formula & symmetry & case & observed & functional & remark & result \\
\hline
I4/mmm VNi3(001) on P4/nmm NaMgAs(001) & - & - & - & r2SCAN+rVV10 & this method failed a lab check: work of separation & ideal work of separation (W$_{sep}$) 0.883 J m-2 \\
Ni$_3$Rh$_2$AgGa$_4$Bi & P4/nmm & - & - & r2SCAN & - & G 36 GPa; Young modulus 99 GPa \\
Sc$_3$S$_4$ & C2/m & - & - & r2SCAN & - & K$_0$ 77 GPa \\
Ag$_5$(PO$_4$)Se & P4/nmm & CB electrons & - & r2SCAN + spin-orbit coupling & The undoped crystal's own electrons and holes change the coefficient by 10 μV/K or more up to 10¹⁸ per cm³ at 600 K and up to 10¹⁹ at 900 K, and the second set's often at heavier doping and lower temperature too. Those values hang on the gap, and on giving electrons and holes the same relaxation time. r2SCAN usually makes a gap too narrow. HSE06 gives these bands a gap of 1.34 eV & maximum power factor divided by relaxation time at 300 K 2.1 ×10¹⁰ W/(m K² s); maximum power factor divided by relaxation time at 600 K 5.7 ×10¹⁰ W/(m K² s); maximum power factor divided by relaxation time at 900 K 10 ×10¹⁰ W/(m K² s) \\
Cs$_5$U$_2$S$_4$ICl$_8$ & Immm & - & - & r2SCAN+rVV10 & - & electron effective mass for density of states calculations 8.0 m_e; 300 K effective density of conduction-band states N$_C$ 5.7e+20 cm^-3; E(next same-spin CB) − E(lowest CB) 0.05 eV; hole density-of-states effective mass 9.7 m_e; valence band effective density of states N$_v$ at 300 K 7.5e+20 cm^-3; splitting between the top valence band and the next same-spin band 0.10 eV \\
CuGa2 on 3C-SiC(110) & - & - & - & r2SCAN & - & interface energy 2.09 J m-2 \\
Si & - & vacancy-mediated Sn diffusion on the Si sublattice, q = 0 & - & HSE06 & In r2SCAN, at the lowest form, the triplet lies only +0.04 eV from the closed shell before it relaxes, and it has a path only in the smaller cell & 3D migration barrier 1.64 eV \\
C & Fd-3m & Sn on C's site next to interstitial C & - & HSE06 & Sn_C–C_i(-1) may not be converged; Sn_C–C_i(-2) may not be converged & E(2-/-) - E$_{VBM}$ 5.15 eV; E$_{CBM}$ - E(2-/-) 0.16 eV \\
In$_3$BP$_4$ & P$\bar{4}$m2 & constrained to the Ga$_3$BP$_4$ lattice & - & PBEsol & - & density of states within about 0.2 eV of the Fermi energy 0.083 states/eV per atom \\
HgCd$_3$S$_4$ & P$\bar{4}$3m & Li substituting for Hg (LiHg), in the growth environment that most promotes this defect & - & r2SCAN+rVV10 with HSE06 band edges & - & E$_{form}$ at the VBM (q = +1) 1.08 eV; E$_{form}$ at the VBM (q = 0) 1.15 eV; E$_{form}$ at the VBM (q = -1) 1.23 eV \\
Zr$_2$Pd$_2$InSb & I$\bar{4}$2d & p-type transport & - & r2SCAN + spin-orbit coupling & The undoped crystal's own electrons and holes change the coefficient by 10 μV/K or more up to 10¹⁹ per cm³ at 600 K and up to 10²⁰ at 900 K, and the second set's often at heavier doping and lower temperature too. Those values, of which some even have their sign reversed, hang on the gap, and on giving electrons and holes the same relaxation time. HSE06 gives these bands a gap of 0.63 eV & 600 K Seebeck coefficient when doped to 1e+18 carriers per cubic centimeter 41 μV K⁻¹; 600 K Seebeck coefficient when doped to 1e+19 carriers per cubic centimeter 478 μV K⁻¹; 600 K Seebeck coefficient when doped to 1e+20 carriers per cubic centimeter 318 μV K⁻¹; 600 K Seebeck coefficient when doped to 1e+21 carriers per cubic centimeter 143 μV K⁻¹ \\
film of crystalline Ir$_3$Rh on HfO$_2$, with 4.5 O/nm² at the interface & - & - & - & r2SCAN & a learned potential made the glass; this method failed its lab check & metal gate effective work function 5.539 eV \\
Cs$_3$Ag$_2$PuCl$_9$ & P$\bar{3}$m1 & - & - & r2SCAN+U & - & E$_{form}$ -1.82 eV/atom \\
Fm$\bar{3}$m NaCl(100) on a P4/nmm NdOBr(001) substrate, coincidence cell 2 & - & - & - & r2SCAN+rVV10 & - & ideal work of separation (W$_{sep}$) 0.162 J m-2; shortest film–substrate distance 3.47 Å; dipole-induced potential shift at the interface 0.0685 eV \\
Mg$_2$ZrTiO$_6$ & C2/m & - & - & LDA & - & ⟨ε$_∞$⟩ 5.343; direction-averaged n(0) 2.312 \\
SnS & P2$_1$2$_1$2$_1$ & - & SnS (herzenbergite, Pnma): formation enthalpy = -24 kcal/mol & r2SCAN+rVV10 & - & E$_{form}$ -0.50 eV/atom \\